Cd$_{4}$Ti$_{2}$N in P$\bar{3}$m1 was studied in r2SCAN meta-GGA, where its total spin moment per formula unit equals 0.00 μB.

Ca$_{2}$PI in R$\bar{3}$m was studied in HSE06 hybrid DFT, where its total spin moment per formula unit equals 0.00 μB.

Within vdW-DF-cx, MnCoSb in I$\bar{4}$m2 (remark: not the ground state) is found to have a total spin moment per formula unit of 0.00 μB.

V$_{2}$Yb$_{2}$O$_{7}$ in Fd$\bar{3}$m was studied in r2SCAN meta-GGA (remark: the magnetic order is undecided), where its total spin moment per formula unit equals 0.00 μB.

Within DFT (PBE), Mn$_{3}$V$_{3}$B in Fd$\bar{3}$m (remark: another spin order may be lower) is found to have a total spin moment per formula unit of 1.94 μB.

Cu$_{2}$Ga$_{2}$InAlO$_{8}$ in Pm was studied in DFT (PBEsol) (remark: another spin order may be lower), where its total spin moment per formula unit equals 1.74 μB.

antipovite (Cu$_{5}$O$_{10}$P$_{2}$) was studied in r2SCAN+U, where its total spin moment per formula unit equals 0.00 μB.

Within r2SCAN meta-GGA, HgGaAlGeAs4 in Pc is found to have a total spin moment per formula unit of 0.00 μB.

Within DFT (PBE), GaCo$_{3}$Cr$_{3}$As$_{2}$ in P$\bar{6}$2m is found to have a total spin moment per formula unit of 0.00 μB.

BeCu$_{3}$ in P4/mmm was studied in r2SCAN meta-GGA, where its total spin moment per formula unit equals 0.00 μB.

Within r2SCAN meta-GGA, Zr$_{3}$ScN in Pm$\bar{3}$m is found to have a total spin moment per formula unit of 0.00 μB.

Within HSE06 hybrid DFT, zincblende gallium mononitride in F$\bar{4}$3m is found to have a total spin moment per formula unit of 0.00 μB.

Sn$_{2}$Co$_{3}$Eu in P6/mmm was studied in PBE+U (remark: another spin order may be lower), where its total spin moment per formula unit equals 5.71 μB.

Within r2SCAN meta-GGA, Pd$_{14}$MnTi in P4/mmm is found to have a total spin moment per formula unit of 5.62 μB.

Within HSE06 hybrid DFT, ZrSnMoO6 in Cm (remark: another spin order may be lower) is found to have a total spin moment per formula unit of 2.00 μB.

LiBa2InTe3 in P3m1 was studied in r2SCAN+rVV10, where its total spin moment per formula unit equals 0.00 μB.

ScNi2 in Fd-3m was studied in AM05, where its total spin moment per formula unit equals 0.00 μB.

Within r2SCAN meta-GGA, Np$_{3}$PdCs$_{2}$O$_{12}$ in R$\bar{3}$m is found to have a total spin moment per formula unit of 0.00 μB.

PdFeP in P$\bar{6}$2m was studied in r2SCAN meta-GGA, where its total spin moment per formula unit equals 1.04 μB.

Within r2SCAN+U, Mn$_{8}$HgY$_{7}$Te$_{8}$O$_{48}$ in P1 (remark: the magnetic order is undecided) is found to have a total spin moment per formula unit of 1.00 μB.

Within r2SCAN meta-GGA, Sc$_{2}$PS in R$\bar{3}$m is found to have a total spin moment per formula unit of 0.00 μB.

Within HSE06 hybrid DFT, Ni$_{2}$Co$_{3}$Fe in P3m1 (remark: another spin order may be lower) is found to have a total spin moment per formula unit of 10.38 μB.

ditantalum pentoxide in C2 was studied in r2SCAN meta-GGA, where its total spin moment per formula unit equals 0.00 μB.

VAu5 in P2/m was studied in vdW-DF2, where its total spin moment per formula unit equals 0.00 μB.

Within r2SCAN meta-GGA, Li2BePCl in P4/nmm is found to have a total spin moment per formula unit of 0.00 μB.

ReW$_{2}$Si$_{6}$ in C222 was studied in r2SCAN meta-GGA, where its total spin moment per formula unit equals 0.00 μB.

Rb2AsTe3 in C2/m was studied in r2SCAN+rVV10, where its total spin moment per formula unit equals 0.00 μB.

VCaC in P1 was studied in r2SCAN meta-GGA (remark: the magnetic order is undecided), where its total spin moment per formula unit equals 0.1 μB.

Within r2SCAN meta-GGA, Mn$_{3}$CoBa$_{5}$O$_{11}$ in R3m (remark: the magnetic order is undecided) is found to have a total spin moment per formula unit of 0.00 μB.

ScP$_{2}$O$_{6}$F in I$\bar{4}$2d was studied in DFT (PBEsol), where its total spin moment per formula unit equals 0.00 μB.

FeNa$_{3}$P$_{2}$O$_{8}$ in C2/c was studied in PBE+U (remark: other calculations of this phase find no net moment), where its total spin moment per formula unit equals 5.00 μB.

Within r2SCAN meta-GGA, ZnMoO4 in P2/c is found to have a total spin moment per formula unit of 0.00 μB.